DFT results

LDA run on LaVSe4 [P2/m] finished: electronic density of states near the Fermi level (within about 0.2 eV) = 0.702 states/eV per atom, degree of spin polarisation around E_F = 62.65 %, maximum atom-resolved spin moment = 1.709 μB
r2SCAN run on LuAuGe [P6_3mc, #186] (remark: doubtful) finished: electronic density of states near the Fermi level (within about 0.2 eV) = 0.106 states/eV per atom
PBEsol run on IrCuAl2 [P4/mmm, #123], lattice fixed to that of NiCuAl2 finished: electronic density of states near the Fermi level (within about 0.2 eV) = 0.244 states/eV per atom, average Fermi velocity = 7.562 10⁵ m/s
RPBE run on hcp K [P63/mmc] finished: electronic density of states near the Fermi level (within about 0.2 eV) = 0.666 states/eV per atom, average Fermi velocity = 8.495 10⁵ m/s, direction-averaged ω_p = 4.618 eV, intraband plasma frequency ω_p (E ∥ ab) = 4.606 eV, Drude plasma energy ħω_p along the c axis = 4.643 eV, mean ρ_0 × λ over crystal directions = 20.89 10⁻¹⁶ Ω m²; vs experiment: K (Im-3m): plasma energy 3.84 eV (300 K, extrapolated from infrared, Drude fit from infrared), plasma energy 3.9 eV; K (bcc, Im-3m): plasma energy 3.72 eV (optical)
PBE run on Al3N2As [P3m1] finished: electronic density of states near the Fermi level (within about 0.2 eV) = 0.185 states/eV per atom
PBE run on ordered Ta0.5Nb0.5C [P-6m2, #187] finished: electronic density of states near the Fermi level (within about 0.2 eV) = 0.457 states/eV per atom, average Fermi velocity = 5.858 10⁵ m/s
WC run on Cu3Au-type HfRh3, -3.6% (001) biaxial strain finished: electronic density of states near the Fermi level (within about 0.2 eV) = 0.834 states/eV per atom, average Fermi velocity = 4.610 10⁵ m/s
PBE run on orthorhombic NiGe [Pnma, #62], [100]–[010] shear strain: +3.38% finished: electronic density of states near the Fermi level (within about 0.2 eV) = 0.279 states/eV per atom
PBEsol run on NbWCN [P3m1, #156] finished: electronic density of states near the Fermi level (within about 0.2 eV) = 0.139 states/eV per atom, direction-averaged ω_p = 2.087 eV, intraband plasma frequency ω_p (E ∥ ab) = 2.251 eV, Drude plasma energy ħω_p along the c axis = 1.712 eV, mean ρ_0 × λ over crystal directions = 41.65 10⁻¹⁶ Ω m², resistivity–mean free path product in the basal plane = 37.12 10⁻¹⁶ Ω m²
PBE run on rutile RhO2, P = 3 GPa finished: electronic density of states near the Fermi level (within about 0.2 eV) = 0.639 states/eV per atom
PBEsol run on OsO2 [P42/mnm], at 10 GPa finished: electronic density of states near the Fermi level (within about 0.2 eV) = 0.440 states/eV per atom, direction-averaged ω_p = 3.568 eV, intraband plasma frequency ω_p (E ∥ ab) = 3.618 eV, Drude plasma energy ħω_p along the c axis = 3.464 eV, mean ρ_0 × λ over crystal directions = 14.93 10⁻¹⁶ Ω m², resistivity–mean free path product in the basal plane = 14.51 10⁻¹⁶ Ω m²
PBEsol+SOC run on rocksalt NbC [Fm-3m, #225] finished: electronic density of states near the Fermi level (within about 0.2 eV) = 0.359 states/eV per atom, average Fermi velocity = 8.162 10⁵ m/s